Calculated properties

formula	symmetry	method	result
Mg2IrZn6	P42/mnm	r2SCAN	mean Bader atomic volume of magnesium 5.4 Å^3; mean Bader atomic volume of iridium 24.5 Å^3; mean Bader atomic volume of zinc 16.2 Å^3
ZnC6H2O4N2·2H2O	P-1, triclinic	r²SCAN+rVV10	mean Bader atomic volume of zinc 9.1 Å^3; mean Bader atomic volume of carbon 7.3 Å^3; mean Bader atomic volume of oxygen 16.1 Å^3; mean Bader atomic volume of nitrogen 12.7 Å^3; mean Bader atomic volume of hydrogen 2.7 Å^3
Na5PbO5	C2/m, monoclinic	r2SCAN	mean Bader atomic volume of sodium 8.9 Å^3; mean Bader atomic volume of lead 14.3 Å^3; mean Bader atomic volume of oxygen 18.2 Å^3
Na3In3GeI8	R-3m	r²SCAN+rVV10	mean Bader atomic volume of sodium 10.1 Å^3; mean Bader atomic volume of indium 32.5 Å^3; mean Bader atomic volume of germanium 20.1 Å^3; mean Bader atomic volume of iodine 51.3 Å^3